Calculated properties

MnRh4Ga5 [P4/mmm, #123] was studied in DFT (r2SCAN), where its bulk modulus K equals 170 GPa. Mg3Ge6P8 [P4_332, #212] was studied in DFT (r2SCAN), where its bulk modulus K equals 52 GPa. Within r²SCAN+rVV10, Ag2MnSnSe4 [Pmn2_1, #31] is found to have a bulk modulus K of 50 GPa. Ba2Pb2P2O [I4/mmm, #139] was studied in MACE-MPA-0 (machine-learned potential), where its bulk modulus K equals 51 GPa. NaBaBr3 [Pnma, #62] was studied in DFT (r2SCAN), where its bulk modulus K equals 22 GPa. Within DFT (r2SCAN), Zr3NiCu2 [Cmmm, #65] is found to have a bulk modulus K of 128 GPa. Y2ScSi2 [P4/mbm, #127] was studied in DFT (r2SCAN), where its bulk modulus K equals 86 GPa. SrCa2F7 [C2/m, #12] was studied in DFT (r2SCAN), where its bulk modulus K equals 71 GPa. AgAu3Bi4O8 [R-3m, #166] was studied in DFT-PBEsol, where its bulk modulus K equals 103 GPa. CsB3O5 [P2_12_12_1, #19] was studied in DFT (r2SCAN), where its bulk modulus K equals 30 GPa. Within DFT (r2SCAN), NbRuPd [Cmcm, #63] is found to have a bulk modulus K of 230 GPa. Within DFT (r2SCAN), LaCu4Al [Cmmm, #65] is found to have a bulk modulus K of 104 GPa. Within r²SCAN+U, BaNiB2O5 [P1, #1] is found to have a bulk modulus K of 57 GPa. Within DFT (r2SCAN), Bi6MoO12 [R-3, #148] is found to have a bulk modulus K of 69 GPa. AgGa3As2Se2 [P-4m2, #115] was studied in DFT-PBEsol, where its bulk modulus K equals 64 GPa. Within Stillinger-Weber (force field), HgZn3SSe3 [Cm, #8] is found to have a bulk modulus K of 69 GPa. Within r²SCAN+rVV10, ordered LaAs0.75P0.25 [Cmmm, #65] is found to have a bulk modulus K of 73 GPa. PdAgZnIn [F-43m, #216] was studied in DFT-PBEsol, where its bulk modulus K equals 126 GPa. Sr2FeN2 [P-1, #2] was studied in DFT (r2SCAN), where its bulk modulus K equals 73 GPa. Within r²SCAN+rVV10, PdSiTe4 [C2/m] is found to have a bulk modulus K of 45 GPa. Within DFT (r2SCAN), Ti2Ta4Nb [P-1] is found to have a bulk modulus K of 168 GPa. Rb2K2Mg4BiSb3 [I4mm, #107] was studied in DFT (r2SCAN), where its bulk modulus K equals 23 GPa. Within DFT-PBEsol, NbRe [Cmmm, #65] is found to have a bulk modulus K of 284 GPa. InAsS4 [I-4] was studied in r²SCAN+rVV10, where its bulk modulus K equals 23 GPa. NiPSe3 [C2/m, #12] was studied in r²SCAN+rVV10, where its bulk modulus K equals 36 GPa. GdCoIn5 [P4/mmm, #123] was studied in DFT-PBEsol, where its bulk modulus K equals 77 GPa. orthorhombic InVO4 was studied in revPBE, Reuss's bound, as under hydrostatic pressure, where its bulk modulus K equals 71 GPa. Experiment gives InVO4 (Cmcm) a bulk modulus of 69 GPa (CrVO4-type). Within PET-OMat-S (machine-learned potential), Cu2ZnTiS2Se2 [Fmm2, #42] is found to have a bulk modulus K of 70 GPa. Within PET-OMAD-S+D3(BJ) (machine-learned potential), wurtzite-kesterite Ag2ZnSnS4 is found to have a bulk modulus K of 69 GPa. Ti4RuRh [P4/mmm, #123] was studied in PET-OMat-S (machine-learned potential), where its bulk modulus K equals 157 GPa. NbPd5Pt6 [Immm, #71] was studied in DFT (r2SCAN), where its bulk modulus K equals 232 GPa. Within r²SCAN+U+rVV10, FrTiCl3 [C2/m] is found to have a bulk modulus K of 20 GPa.